Computed values

PdInIrO6 (P-31c) / r²SCAN / Néel transition temperature 162 K / magnetic transition temperature from mean-field theory (MFT) 270 K / paramagnetic Curie–Weiss temperature 257 K / magnon band width 108 meV / spin-wave velocity along the fastest direction 6.1 km/s
Ba6RhIn2 (P2_1/c) / r²SCAN / number of electrons per f.u. not assigned to any atom 0.22
ordered WS1.5Te0.5 (P3m1), +2% [11-20] uniaxial strain, lateral dimensions fixed / rVV10 (remark: without LO-TO splitting) / highest-frequency Γ mode without LO–TO splitting 394 cm-1
Sr6Bi2Ga12O27 (R3) / r2SCAN shifted to the HSE06 gap + SOC / n(0) 1.83 / electronic part of the relative permittivity (ε_el) 3.35 / index of refraction at 589 nm 1.87 / long-wavelength Δn 0.009 / birefringence at 589 nm 0.007 / V-number 30
YBeF5 (C2/c) / HSE06 / calculated bandgap 9.84 eV
Mg2B24C (P-4n2) / r2SCAN shifted to the HSE06 gap / n(E ⊥ c) at 589 nm 2.90 / c-axis refractive index at 589 nm 2.86
Hf5Co2 (C2/c) / r²SCAN / mean Bader atomic volume of hafnium 17.8 Å^3 / mean Bader atomic volume of cobalt 22.0 Å^3
Al3B2As5 (Imm2), -1.5% biaxial strain parallel to (100) / PBEsol (remark: without LO-TO splitting) / highest-frequency Γ mode without LO–TO splitting 631 cm-1
CsBa2VCl8 (P2/m) / HSE06 / largest absolute integrated magnetization in any V atomic sphere 1.74 μB
Fe2Ni8Si (C2/m) / r²SCAN / product of resistivity and electron mean free path along the least favourable axis 12.6 ×10⁻¹⁶ Ω m² / spin polarization of the current 71 %
La5Nb2O12 (C2/m) / MACE-MPA-0 (machine-learned potential) / bulk modulus B 130 GPa
scheelite-type zirconium orthogermanate, Nb_Zr defect / r2SCAN with HSE06 band edges / number of unpaired spins in charge state +1 0.00 / number of unpaired spins in charge state 0 1
AgGa2AsSe2 (I-4m2), V_As defect / r2SCAN+rVV10 with HSE06 band edges (remark: further charges may be stable) / (+/-) charge transition level above the VBM 0.55 eV / (+/-) charge transition level below the CBM 0.36 eV
ZrRhB4 (Pbam) / r²SCAN / ΔE_f -0.62 eV atom⁻¹
ScCo2AlC (Cmcm) / r²SCAN / carbon electric field gradient (V_zz) -2.92 ×10²¹ V/m² / carbon electric field gradient (EFG) asymmetry parameter 0.35
DyMn6Sn6 (P6/mmm) / r2SCAN+DMFT at 600 K with a fixed double counting, paramagnetic, from the conductivity under 0.5 eV / effective plasma frequency ω_p from the DMFT optical spectral weight below 0.5 eV 3.24 eV